At the HSE06+SOC level, the junction between InAs1−xSbx (x = 0.3125) and In0.6875Al0.3125P0.4375Sb0.5625, coherently strained to (001)-oriented GaSb shows a calculated bandgap of In0.6875Al0.3125P0.4375Sb0.5625 of 0.971 eV.